We ran BSE on r2SCAN on IOF5 (I4) and found that its O K-edge linear dichroism is 10.14 Mb and its BSE core-exciton binding energy of the first O K-edge peak is 5.1 eV.